DFT results

With r2SCAN+rVV10, we obtain for molybdenum oxide (MoO₃) (Pc, No. 7) a shortest Mo–O bond length of 1.69 Å.